crystal  space group  system  method  remark  result
Al$_{2}$SiSe  I$\bar{4}$2d  -  derived from AMSET without the carriers' screening of phonons (r2SCAN's bands fitted to HSE06's, with spin-orbit coupling), and from the phonons' Boltzmann equation (r2SCAN)  -  figure of merit zT at 600 K and optimal hole doping, with κ$_{l}$ scaled from its 300 K value 0.247
Bi$_{4}$MgO$_{8}$  P1  As incorporated on the Bi sublattice (AsBi) (site 3 of 4), sublattice concentration 1/8  HSE06  doubtful  calculated largest eigenvalue gap in the neighborhood of the Fermi level 2.085 eV